Within r2SCAN, Au2InNa2 (P4/mbm) is found to have a volume of the conventional unit cell (Z = 2) of 228.7 Å³. Within SevenNet-0+D3(BJ) (machine-learned potential), O4SiTi (P-6m2) is found to have a volume of the conventional unit cell of 249.4 Å³ and a number of atoms in the cell of 12. Within r2SCAN, Cd2Au2O7 (Fd-3m) is found to have a volume of the conventional unit cell (Z = 8) of 1071 Å³. TiNbAs (P4/nmm) was studied in SCAN+rVV10, where its volume of the conventional unit cell equals 97.20 Å³ and its number of formula units Z equals 2. Within PBEsol, LaO2TeY (I4mm) is found to have a volume of the conventional unit cell (10 atoms) of 200.9 Å³ and a volume per atom of 20.09 Å³. Ge2Bi3SbTe8 (Pm) was studied in rev-vdW-DF2, where its volume of the conventional unit cell (Z = 1) equals 450.9 Å³. Within PBEsol, GeLa3 (I4/mmm) is found to have a volume of the conventional unit cell of 220.4 Å³ and a number of formula units Z of 2. Within HISS, HfN6Ti3Zr2 (C2/m) is found to have a volume of the conventional unit cell of 251.6 Å³ and a number of formula units Z of 2. AgAu2Pb (Cmc21) was studied in r2SCAN (remark: doubtful: it relaxed to a cell whose proportions differ from the given one's by over 8%), where its volume of the conventional unit cell (Z = 4) equals 340.8 Å³. Within optB88-vdW, BInN2 (P-6m2) is found to have a volume of the conventional unit cell of 58.65 Å³, a number of formula units Z of 1 and a volume per atom of 14.66 Å³. Within LDA+SOC, Mg4STe2Se (Pm) is found to have a volume of the conventional unit cell of 221.3 Å³ and a number of formula units Z of 1. Cu3Rh5 (Cmmm) was studied in r2SCAN, where its volume of the conventional unit cell equals 208.9 Å³ and its number of atoms in the cell equals 16.